First-principles data

Calculations on O3V [C2/m, monoclinic] with r²SCAN+rVV10 yield an energy above hull of 48 meV/atom, a cohesive energy of 5.52 eV/atom and a density of 3.02 g/cm³.
Calculations on BaO5Y2Zn [Pnma, orthorhombic] with r2SCAN yield a mean linear thermal expansion at 300 K of 11.1 ppm/K, a mean linear thermal expansion from 300 to 1000 K of 12.3 ppm/K, a fully quasi harmonic thermal expansion at 300 K of 11.7 ppm/K, a mean Gruneisen parameter at 300 K of 1.78, a thermal pressure at 300 K of 4.5 MPa/K and a zero point swelling of 0.70 % of volume.
With r2SCAN, we obtain for CoRuGa2 [P4/mmm] a reflectance (450 nm) of 42 %, a reflectance (550 nm) of 45 %, a reflectance (633 nm) of 50 % and a reflectance (650 nm) of 51 %.
With r²SCAN+rVV10, we obtain for Fm-3m Ir(111) on R-3m Bi2Te2Se(0001) (remark: this method failed a lab check: work of separation) a work of separation of 1.57 J/m².
Calculations on AsLi3 [P6_3/mmc, hexagonal] with r2SCAN yield a rms displacement at 298 K (Li, c) of 0.157 Å, a rms displacement at 298 K (Li, perpendicular to c) of 0.143 Å, a rms displacement at 298 K (As, c) of 0.097 Å and a rms displacement at 298 K (As, perpendicular to c) of 0.090 Å.
Calculations on Al2CoNTa3 [Fd-3m, cubic] with r2SCAN yield a log moment slope with log volume of 5.65 and a hydrostatic bulk modulus of 226 GPa.
With r2SCAN, we obtain for Nd2Zn15Ge2 [R-3m] a field gradient Vzz (Ge) of -6.73 ×10²¹ V/m², a field gradient's asymmetry (Ge) of 0.00, a quadrupole coupling size (Ge) of 31.9 MHz and a highest NQR line (Ge) of 5.32 MHz.
With r²SCAN+U and HSE06, we obtain for FeMn2O6W [P1, triclinic] (remark: signs depend on the cell's orientation) a piezoelectric strain coefficient (d31) of 1.1 pC/N, a piezoelectric strain coefficient (d32) of -1.9 pC/N, a piezoelectric strain coefficient (d33) of -6.3 pC/N, a piezoelectric strain coefficient (d34) of -3.9 pC/N, a piezoelectric strain coefficient (d35) of -1.8 pC/N and a piezoelectric strain coefficient (d36) of 0.7 pC/N.
Calculations on positive charge carriers (holes) in jadeite (AlNaO6Si2) [C2/c, monoclinic] with r²SCAN + spin-orbit coupling (remark: The holes are so heavy that they may hop rather than move in bands, which the calculation assumes) yield a Seebeck coefficient at 600 K (doping 1e+18 per cm³) of 845 μV/K, a Seebeck coefficient at 600 K (doping 1e+19 per cm³) of 647 μV/K, a Seebeck coefficient at 600 K (doping 1e+20 per cm³) of 450 μV/K and a Seebeck coefficient at 600 K (doping 1e+21 per cm³) of 258 μV/K.
With r2SCAN, we obtain for the (Co_Ni + Ni_Co) defect complex in CoNi7Si8 [P-1, triclinic] (charge: 0) an energy to exchange two nearby atoms of 0.00 eV.
With r²SCAN+rVV10, we obtain for C4H4CuN3O3 [Pnma, orthorhombic] an electrons per atom (filled shells, N 2p) of 2.8, a band centre from the valence band top (filled shells, N 2p) of -6.88 eV, an electrons per atom (filled shells, H 1s) of 0.6 and a band centre from the valence band top (filled shells, H 1s) of -7.18 eV.
With PET-MAD-S 1.6 (machine-learned potential), we obtain for CsCl-type FeSi (+2% equibiaxial strain in (001)) an energy relative to the unstrained cell of 11.19 meV/atom and a mean in-plane stress, positive in tension of 8.489 GPa.
Calculations on Rb2NaWF6 [Fm-3m] with r²SCAN+U yield an effective density of valence states at 300 K of 2.1e+21 per cm³ and a distance to the next valence band of its spin of 0.00 eV.
With r2SCAN, we obtain for RuSiTi2 [F-43m, cubic] a density of 6.55 g/cm³, an energy above competing phases of 209 meV/atom, a cohesive energy of 5.73 eV/atom and a states at Fermi level of 0.50 per eV per atom.
With r²SCAN+rVV10, we obtain for Cu6NbTe8Ti [P-4m2, tetragonal] a nearest neighbours (Cu–Te) of 2.58 Å, a nearest neighbours (Ti–Te) of 2.64 Å and a nearest neighbours (Nb–Te) of 2.65 Å.
With r2SCAN, we obtain for CoIrV2 [P4/mmm, tetragonal] a quadrupole coupling size (Co) of 24.3 MHz and a highest NQR line (Co) of 5.21 MHz.
With r²SCAN shifted to the HSE06 gap, we obtain for LaTaON2 [Fmmm] a refractive index at long wavelengths of 2.98, an electronic permittivity of 8.91, a refractive index at 589 nm of 3.42, a birefringence at long wavelengths of 0.539, a birefringence at 589 nm of 1.104 and an onset of direct absorption at 1 per μm of 1.67 eV.
With r2SCAN, we obtain for WPd6Ag [P4/mmm] a mean Bader basin volume (W) of 13.7 Å³, a mean Bader basin volume (Pd) of 15.3 Å³ and a mean Bader basin volume (Ag) of 15.5 Å³.
Calculations on CaLa3As4 [Pm-3m] with r²SCAN+rVV10 yield a formation energy of -1.6 eV per atom.
With r²SCAN with HSE06 band edges, we obtain for Sb on Sn's site in Tb3CuSnS7 [P63] (in the growth that favours it most) a formation energy with Fermi level at valence band top (charge +1) of -0.24 eV, a formation energy with Fermi level at valence band top (charge 0) of 1.02 eV and a formation energy with Fermi level at valence band top (charge -1) of 2.45 eV.
With r2SCAN, we obtain for Na in the Al matrix (T = 650 K) a free energy of segregation to grain boundaries of -0.837 eV, a segregation energy at the deepest site of -0.920 eV and a volume added per dissolved atom of 9.49 Å³.
With r2SCAN, we obtain for B2Fe5SiTa2 [P4/mbm, tetragonal] a resistivity times mean free path along worst axis of 69.3 ×10⁻¹⁶ Ω m².
Calculations on P-4m2 Ga2AsP(100) [zincblende (110)] on I4/mmm SnF4(001) with r²SCAN+rVV10 yield a work of separation of 0.202 J/m², a shortest distance across of 2.35 Å and an interface dipole of -1.65 eV.
With r2SCAN, we obtain for PuH2 [Fm-3m] (remark: not the ground state) a density of states within about 0.4 eV of the Fermi level of 1.040 states/eV per atom, a spin polarisation near the Fermi level of 80.04 % and a largest spin moment on one atom of 5.295 μB.